crystal	space group	system	measured	method	remark	result
Fe2CrCSn	P4/mmm	point defect Mn_Cr, dopant: Mn, 25%	-	r²SCAN	-	DOS within ~0.4 eV of EF 0.700 states/eV per atom; spin polarisation in the vicinity of the Fermi level -23.33 %; total spin magnetic moment of the cell 19.83 Bohr magnetons; maximum spin magnetic moment on a single atom 2.315 Bohr magnetons
Pt2SnS6	C2/m	-	-	GW (G0W0@r2SCAN)	-	theoretical VBM–CBM gap 2.01 eV
Cd3HgZn2Te6	Cm	ε_biax = +1% in the (100) plane	-	r²SCAN	without LO-TO splitting	highest-frequency Γ mode without LO–TO splitting 173 1/cm
AgV2S4	C2/m	-	-	r²SCAN	-	mean V spin magnetic moment including the spin polarization it induces 1.5 Bohr magnetons
KSrRhH6	F-43m	+3% biaxial strain in the (110) plane, other dimensions held	-	r2SCAN+D3(BJ)-ATM	without LO-TO splitting	highest-frequency Γ mode without LO–TO splitting 1890 1/cm
NaEr4Ge4	Pnma	-	-	r2SCAN, harmonic	-	highest frequency in the r²SCAN phonon dispersion 269 1/cm; minimum r2SCAN phonon frequency at cell-doubling zone-boundary points (negative if imaginary) 26 1/cm; ratio of upper to lower edge energy of the lowest-energy phonon gap with the r2SCAN meta-GGA (taken as 1 if gapless) 1.05; RMS displacement of Ge along one axis at 0 K (r2SCAN) 0.042 angstrom; r2SCAN Ge-projected mean phonon frequency ⟨ω⟩ 151 1/cm; mean force constant of Ge (r2SCAN) 108 N/m
ScZrSn2	P2/c	-	-	r²SCAN	-	formation energy from the elements -0.59 eV per atom
CsRb2Fe8Te8	Immm	-	-	r²SCAN	-	theoretical VBM–CBM gap 0.00 eV
Mn7Fe	Fm-3m	-	-	r²SCAN	-	theoretical VBM–CBM gap 0.00 eV
CrUS3	Pnma	-	-	r²SCAN	-	reflectivity at 450 nm 29 %; reflectivity at 550 nm 24 %; reflectivity at 633 nm 26 %; reflectivity at 650 nm 26 %
Mo2SeS3	P3m1	Nb on Mo's site, site 1a at 0 0 0, in the growth that favours it most	-	r2SCAN+rVV10 with HSE06 band edges	-	E_f(q = 0, EF = E_VBM) 0.19 eV; E_f(q = -1, EF = E_VBM) 0.28 eV
Sr2Zn2In	Cmmm	-	-	r²SCAN	-	C_abs/V of a small sphere in water (400–700 nm) 30 μm²/μm³; C_abs/V of a small sphere in water (700–1350 nm) 5.6 μm²/μm³
Ta4FeZn	P4/mcc	-	-	r²SCAN	-	V/N 16.2 Å³/atom
Pd5AgGe2	Immm	-	-	r²SCAN	-	mean Bader basin volume V_Bader of Pd 16.4 Å^3; mean Bader basin volume V_Bader of Ag 17.3 Å^3; mean Bader basin volume V_Bader of Ge 13.3 Å^3
MoPt3Pd3(0001) slab	P63/m	6.7 Å thick film	-	r2SCAN+rVV10	-	surface energy γ 2.18 J m-2
CaAgP3O9	P-1	-	-	r²SCAN	-	Ag 4d electron count per atom (filled states) 9.9; occupied Ag 4d band centre relative to the VBM -1.02 eV; P 3p electron count per atom (filled states) 1.0; occupied P 3p band centre relative to the VBM -6.51 eV; O 2p electron count per atom (filled states) 4.9; occupied O 2p band centre relative to the VBM -4.07 eV
Hf2N2Se	P63/mmc	point defect C_N, defect formation energy minimized over growth conditions	-	r2SCAN with HSE06 band edges	-	midgap formation energy 1.49 eV
zirconium monochloride (ZrCl)	R-3m	NSP calculation	ZrCl (R-3m): formation enthalpy = -63 kcal/mol (single crystal, 298.15 K)	r²SCAN	-	formation energy from the elements -1.53 eV per atom
potassium hydrogen disulfate (KHS2O7)	P21/c	-	-	r2SCAN with spin–orbit coupling	-	spin splitting of the valence band 0.00 meV; coefficient α of the SOC-induced valence-band spin splitting 0.00 eV Å; spin splitting of the conduction band 0.00 meV; CB spin-splitting coefficient α 0.00 eV Å
LaTbNBr3	C2/m	-	-	HSE06	4f levels left out	theoretical direct gap Eg^dir 3.42 eV
Eu3Re2O10	C2/m	-	-	HSE06	-	theoretical Eg (one spin channel) 2.06 eV
LiCr5As6	Pnnm	-	-	r²SCAN	-	crystal density 5.96 g/cc; signed distance to the hull of all other phases (positive above) 22 meV per atom; cohesive energy per atom 3.43 eV per atom; total density of states (TDOS) at EF 0.36 per eV per atom
La6PdIn2	P-62m	-	-	r²SCAN	-	crystal density 6.65 g/cc
Mg3Co4Si4	I-43m	-	-	r²SCAN	-	dip position in the reflection spectrum 660 nm; reflectance at the dip 35 %